Formula  Theory  Result
K0.5Ag0.5NbO3/KTaO3 heterojunction grown on KTaO3(001)  a dielectric-dependent hybrid+SOC  valence band lineup (K0.5Ag0.5NbO3 measured from KTaO3) 0.463 eV; calculated bandgap of K0.5Ag0.5NbO3 2.71 eV; calculated bandgap of KTaO3 3.77 eV
hexagonal CdS (10-10) on CdCN2 (01-12)  r2SCAN+rVV10 with HSE06 band edges  valence band lineup (CdS measured from CdCN2) -0.27 eV; conduction band lineup (CdS measured from CdCN2) -1.67 eV